Calculated properties

When Ga3Ir4La2Sb (P-4m2, No. 115) is calculated with DFT (r2SCAN), the minimum Ir–Ga interatomic distance is 2.48 Å, the minimum Ir–Sb interatomic distance is 2.59 Å and the minimum La–Ir interatomic distance is 3.24 Å.
When CaFeOSe (Cmc21) is calculated with r2SCAN and HSE06, the second-order elastic constant C44 is 23.6 GPa, the second-order elastic constant C55 is 27.0 GPa and the second-order elastic constant C66 is 43.1 GPa.
When Ga5Mg6Zn (Cmmm, No. 65) is calculated with DFT (r2SCAN), the second-order elastic constant C44 is 23.1 GPa, the second-order elastic constant C55 is 23.6 GPa and the second-order elastic constant C66 is 31.3 GPa.
We ran r2SCAN+SOC on Rb2KMnF6 (I4/m) and found that its Mn orbital moment for magnetization along the c axis is -0.027 Bohr magnetons.
We ran r2SCAN+rVV10 on MnO6Pd (P1, No. 1) and found that its second-order elastic constant C44 is 46.0 GPa, its second-order elastic constant C55 is 22.8 GPa, its second-order elastic constant C66 is 11.9 GPa, its second-order elastic constant C14 is 9.7 GPa, its second-order elastic constant C15 is -0.3 GPa and its second-order elastic constant C16 is -1.2 GPa.
We ran hybrid DFT (HSE06) on CuHfInPd (Imm2, No. 44) and found that its DOS near E_F (about ±0.4 eV) is 0.296 states/eV per atom.
We ran r2SCAN+U on rruffite (Ca2Cu(AsO4)2·2H2O) and found that its θ_CW is 0.73 K.
We ran SevenNet-0 (machine-learned potential) on IrMn2N (P-6m2, No. 187) and found that its volume per atom is 11.3 Å³/atom.
We ran DFT (r2SCAN) on the (103) surface of Ruddlesden-Popper IrO4Sr2 (SrO (out of Sr2IrO2) termination above O, SrIrO (out of Sr2IrO2), O, O, Sr2IrO2, O, O, Sr2IrO2 and O) and found that its electron work function is 3.21 eV.
When Zn(H2PO4)2·2H2O (P21/c) is calculated with r2SCAN+rVV10, the intralayer electron effective mass is 0.48 m_0, the electron DOS effective mass is 0.49 m_0, the N_C (300 K) is 8.6e+18 per cm³, the energy distance from the lowest conduction band to the next is 1.65 eV, the hole effective mass m_h* is 4.4 m_0 and the in-plane effective mass of holes is 3.3 m_0.
When Ag2GeHgS4 (I-42m, No. 121) is calculated with DFT (r2SCAN), the effective mass of electrons is 0.13 m_0.
We ran r2SCAN+U on YCoMnO5 (P-1) and found that its volume per atom is 11.1 Å³/atom.
We ran DFT (r2SCAN) on CoCuGe2Ni (Pmma, No. 51) and found that its intraband plasma frequency is 3.24 eV, its root-mean-square Fermi velocity is 3.43 ×10⁵ m/s, its figure of merit ρ_0λ is 18.0 ×10⁻¹⁶ Ω m², its lowest plasma frequency ω_p is 2.64 eV, its ω_p,max is 3.55 eV and its product of resistivity and electron mean free path along the most favourable axis is 15.6 ×10⁻¹⁶ Ω m².
We ran DFT (r2SCAN) on the (11-20) surface of CuLuSi (P63/mmc, No. 194) (4.1 Å thick film) and found that its specific surface energy is 1.66 J m-2.
We ran r2SCAN with HSE06 band edges on the sulfur vacancy in AlLa3MgS7 (P63, No. 173) (6c (0.1, 0.58, 0.27)) and found that its zero-phonon line (ZPL) for hole capture at q = 0 is 2.03 eV, its reorganization energy for hole capture by the q = 0 defect is 0.80 eV, its mean phonon energy ħω for hole capture at q = 0 is 34 meV, its S (Huang–Rhys, lower bound) for h⁺ capture at q = 0 is 23.4, its classical barrier for nonradiative hole capture in charge state 0 is 0.48 eV and its PL peak position for radiative hole capture by the 0 charge state is 1.24 eV.
We ran r2SCAN+U on LaO7Ti3 (P21/m, No. 11) and found that its magnetic moment per atom is 0.00 Bohr magnetons per atom.
We ran hybrid DFT (HSE06) on O5SeZr (C2/c, No. 15) and found that its ε_∞ is 3.23, its optical refractive index is 1.80, its birefringence magnitude is 0.250, its reflectance in the transparent region below the gap is 0.081 and its electronic polarizability α_e is 10.6 Å³ per formula unit.
When Sc2TiC2 (C2/c) is calculated with optB86b-vdW (remark: doubtful: it includes the strain energy of another functional's geometry), the formation energy from the elements is -0.67 eV/atom.
We ran rev-vdW-DF2 on Fe2TiO4 (Imma) (remark: in the model cell's axes, which needn't be the real crystal's) and found that its c11 is 212 GPa, its c12 is 124 GPa, its c13 is 139 GPa, its c33 is 221 GPa, its c44 is 45.4 GPa and its c66 is 28.4 GPa.
We ran DFT (r2SCAN) on Li2RhAl (F-43m) and found that its average Li Bader charge is 0.83 e, its average Rh Bader charge is -2.79 e and its average Al Bader charge is 1.12 e.
When GeSi3Ti4 (P21/m, No. 11) is calculated with DFT (r2SCAN), the root-mean-square displacement of silicon atoms along a at 298 K is 0.065 Å, the rms displacement of Si along the b axis at 298 K is 0.060 Å and the u_rms of Si along c at 298 K is 0.068 Å.
We ran r2SCAN+rVV10 on CuGaHg2Se4 (I-4, No. 82) and found that its ε_2^inter(3 eV) is 5.6 and its ε_2^inter(5 eV) is 8.2.
We ran r2SCAN+rVV10 on the CuAl (11-2)/zinc orthostannate (100) [spinel (110)] interface and found that its shortest interatomic distance across the interface is 1.79 Å and its interface dipole potential is -0.157 eV.
We ran DFT (r2SCAN) on hexagonal Fe17Yb2 and found that its magnitude of the Yb spin magnetic moment with spin-orbit coupling is 0.17 Bohr magnetons and its total spin magnetic moment with spin-orbit coupling is 45.03 μB per formula unit.
When NPt2Zr4 (Fd-3m, No. 227) is calculated with DFT (r2SCAN), the unscreened Drude plasma frequency ħω_p is 1.01 eV, the lowest volume plasmon energy E_p is 14.43 eV, the total solar absorptance of an opaque surface is 47 %, the daylight transmission at 10 nm thickness is 30 % and the average interband contribution to Im(ε) in the 800–2500 nm range is 41.
We ran DFT (r2SCAN) on Pd2RhSc8 (C2/m, No. 12) and found that its average Sc Bader charge is 1.28 e, its average Rh Bader charge is -3.75 e and its average Pd Bader charge is -3.25 e.
We ran GFN1-xTB (tight binding) on In2PAs (Pmn21) and found that its volume per atom is 27.3 Å³/atom.
We ran r2SCAN+rVV10 on the yttrium fluoride (010)/copper indium telluride (110) interface and found that its ideal work of separation is 0.30 J m-2, its shortest interatomic distance across the interface is 2.49 Å and its interface dipole potential is -0.11 eV.
We ran r2SCAN+rVV10 on Ca5Se4Te (I4/m, No. 87) (T = 300 K) and found that its median mean free path of heat carriers is 35 nm, its median group velocity v_g of the heat carriers is 2.4 km/s and its median phonon lifetime (heat-carrying modes) is 14 ps.
We ran DFT (r2SCAN) on the (010) surface of Ba4Ir2O10Ru (Cmc21, No. 36) (2 O termination above 2 Ba and RuIrO2, from the bulk band edges) and found that its surface EA is 2.09 eV.
When Ba2CuF14Ti2 (C2/c, No. 15) is calculated with hybrid DFT (HSE06), the max. abs. magnetic moment per Cu atom (within atomic spheres) is 0.80 Bohr magnetons.
When Pb6SSe5 (C2/m) is calculated with TASK (remark: doubtful), the orientationally averaged effective hole mass (harmonic average) is 0.163 m_0.